Simulation summary

r2SCAN predicts that hexagonal SnFe₃Ge₂ in P6/mmm has a net moment of 1.10 μB per atom.
r2SCAN predicts that monoclinic SrVOSe₂ in C2/m has a net moment of 0.23 μB per atom.
r2SCAN predicts that monoclinic Y₄O in C2/c has a net moment of 0.00 μB per atom.
r2SCAN predicts that Ru2Ni2GeSi in P4mm has a net moment of 0.54 μB per atom.